According to r²SCAN+rVV10, SnTe [Pnma] has a unit cell volume of 257.7 Å³ and a number of formula units Z of 4. At the r²SCAN level, orthorhombic AlAsB3Sb3 [Pmm2] shows a unit cell volume of 155.8 Å³ and a number of formula units Z of 1. At the GGA-PBE level, trigonal BaCs2EuI6 [P31c] shows a unit cell volume of 1184 Å³, a number of formula units Z of 2 and a volume per atom of 59.19 Å³. At the PBEsol+D3 level, tetragonal ClFRb [I4/mmm] shows a unit cell volume of 285.9 Å³ and a number of formula units Z of 4.